Calculated properties

Q: What does r2SCAN with spin-orbit coupling, self-consistent give for Bi2MnSr (space group I4/mmm)?
A: The MCA constant K from self-consistent r2SCAN calculations is 1.61 MJ/m³ and the MAE per magnetic atom (r2SCAN, self-consistent) is 1.234 meV.

Task: estimate the r2SCAN with spin-orbit coupling, self-consistent result for BiCo2Mn4 (space group Cmcm).
Answer: MCA constant K from self-consistent r2SCAN calculations 0.32 MJ/m³ and MAE per magnetic atom (r2SCAN, self-consistent) 0.039 meV